Computed values

Q: What does r²SCAN+rVV10 with HSE06 band edges give for TiCoSb (110)/As2Se3 (010)?
A: The valence band step from As2Se3 to TiCoSb is -0.28 eV and the conduction band step from As2Se3 to TiCoSb is -0.85 eV.

Q: What does r²SCAN+rVV10 with HSE06 band edges give for GeS2 (001)/NaYS2 (0001)?
A: The valence band step from NaYS2 to GeS2 is -2.38 eV and the conduction band step from NaYS2 to GeS2 is -2.10 eV.

Task: estimate the r²SCAN+rVV10 with HSE06 band edges result for Cu3TaTe4 (110)/SrP (10-10).
Answer: valence band step from SrP to Cu3TaTe4 -0.92 eV and conduction band step from SrP to Cu3TaTe4 -0.43 eV

Task: estimate the r²SCAN+rVV10 with HSE06 band edges result for orthorhombic perovskite BaTiO3 (100)/MnO2 (100).
Answer: valence band step from MnO2 to BaTiO3 -0.66 eV and conduction band step from MnO2 to BaTiO3 1.08 eV

Q: What does r²SCAN+rVV10 with HSE06 band edges give for InN (0001)A/t-ZrO2 (101)?
A: The valence band step from ZrO2 to InN is 2.10 eV and the conduction band step from ZrO2 to InN is -2.91 eV.

Q: What does r²SCAN+rVV10 with HSE06 band edges give for hexagonal CdSe (10-10)/Xe (100), lattice match 3?
A: The valence band step from Xe to CdSe is 1.92 eV and the conduction band step from Xe to CdSe is -3.59 eV.

Q: What does r²SCAN+rVV10 with HSE06 band edges give for ScAlN2 (010) [wurtzite (10-10)]/PrScO3 (001) (remark: 4f levels left out)?
A: The valence band step from PrScO3 to ScAlN2 is 2.23 eV and the conduction band step from PrScO3 to ScAlN2 is 0.38 eV.

Task: estimate the r²SCAN+rVV10 with HSE06 band edges result for AgCuS (010)/CuBS2 (110).
Answer: valence band step from CuBS2 to AgCuS 0.72 eV and conduction band step from CuBS2 to AgCuS -0.89 eV

Q: What does r²SCAN+rVV10 with HSE06 band edges give for AlGaN2 (010) [wurtzite (10-10)]/Ba4As2O (001)?
A: The valence band step from Ba4As2O to AlGaN2 is -1.61 eV and the conduction band step from Ba4As2O to AlGaN2 is 1.64 eV.

Q: What does r²SCAN+rVV10 with HSE06 band edges give for rhombohedral Ga2O3 (0001)/BaF2 (111)?
A: The valence band step from BaF2 to Ga2O3 is 1.94 eV and the conduction band step from BaF2 to Ga2O3 is -2.26 eV.

Q: What does r²SCAN+rVV10 with HSE06 band edges give for ScPtSb (100)/Sr3Ti2O7 (001)?
A: The valence band step from Sr3Ti2O7 to ScPtSb is 2.27 eV and the conduction band step from Sr3Ti2O7 to ScPtSb is -0.41 eV.

Task: estimate the r²SCAN+rVV10 with HSE06 band edges result for AlInN2 (010) [wurtzite (10-10)]/TmN (100) (remark: 4f levels left out).
Answer: valence band step from TmN to AlInN2 -1.44 eV and conduction band step from TmN to AlInN2 0.14 eV

Q: What does r²SCAN+rVV10 with HSE06 band edges give for CuCl (100)/cubic LaAlO3 (100), lattice match 3?
A: The valence band step from LaAlO3 to CuCl is 1.88 eV and the conduction band step from LaAlO3 to CuCl is -0.622 eV.

Task: estimate the r²SCAN+rVV10 with HSE06 band edges result for F-43m VFeSb(110) on Ia-3d Y3Al5O12(110).
Answer: valence band step from Y3Al5O12 to VFeSb 3.43 eV and conduction band step from Y3Al5O12 to VFeSb -1.37 eV

Q: What does r²SCAN+rVV10 with HSE06 band edges give for Ar (100)/MgTe (10-10)?
A: The valence band step from MgTe to Ar is -4.95 eV and the conduction band step from MgTe to Ar is 2.35 eV.

Q: What does r²SCAN+rVV10 with HSE06 band edges give for cubic CdSe (110)/SrCN2 (11-20)?
A: The valence band step from SrCN2 to CdSe is 0.537 eV and the conduction band step from SrCN2 to CdSe is -2.48 eV.

Task: estimate the r²SCAN+rVV10 with HSE06 band edges result for R-3m RbDyO2(0001) on P-4m2 InGaSb2(112) [zincblende (110)] (remark: 4f levels left out).
Answer: valence band step from InGaSb2 to RbDyO2 -0.318 eV and conduction band step from InGaSb2 to RbDyO2 4.33 eV

Task: estimate the r²SCAN+rVV10 with HSE06 band edges result for tetragonal GeO2 (100)/Al4CO4 (010).
Answer: valence band step from Al4CO4 to GeO2 -0.84 eV and conduction band step from Al4CO4 to GeO2 -2.29 eV

Q: What does r²SCAN+rVV10 with HSE06 band edges give for C2/m As2Te3(100) on P4/nmm BaHfN2(001)?
A: The valence band step from BaHfN2 to As2Te3 is -0.15 eV and the conduction band step from BaHfN2 to As2Te3 is -1.62 eV.

Task: estimate the r²SCAN+rVV10 with HSE06 band edges result for Ge (111)/Bi2Se3 (0001).
Answer: valence band step from Bi2Se3 to Ge 0.70 eV

Q: What does r²SCAN+rVV10 with HSE06 band edges give for Ca3VN3 (001)/CuGaSe2 (110)?
A: The valence band step from CuGaSe2 to Ca3VN3 is -0.381 eV and the conduction band step from CuGaSe2 to Ca3VN3 is 0.162 eV.

Task: estimate the r²SCAN+rVV10 with HSE06 band edges result for trigonal La2O3 (0001)/cubic HfO2 (111).
Answer: valence band step from HfO2 to La2O3 0.99 eV and conduction band step from HfO2 to La2O3 0.83 eV

Q: What does r²SCAN+rVV10 give for I-42d AgInTe2(110) on P-4m2 HgCdTe2(112) [zincblende (110)], fit 3 (remark: not checked against measurements)?
A: The valence band step from HgCdTe2 to AgInTe2 is 0.12 eV and the conduction band step from HgCdTe2 to AgInTe2 is 0.45 eV.

Task: estimate the r²SCAN+rVV10 with HSE06 band edges result for CaMg2N2 (10-11)/ZnSe (110).
Answer: valence band step from ZnSe to CaMg2N2 1.22 eV and conduction band step from ZnSe to CaMg2N2 2.19 eV